DFT-PBEsol predicts that monoclinic dicopper tin trisulfide (pressurized to 6 GPa) has a longest center-to-vertex distance in the Sn coordination polyhedron of 2.470 Å and a ΔV/V_0 of -6.314 %.